formula & method & remark & theoretical Tauc gap [eV] \\
\hline
amorphous Ge35As15Sn15Te35 & r²SCAN with HSE06's shift & a learned potential made the glass; this method failed a lab check: Tauc gap, between like materials & 0.371 \\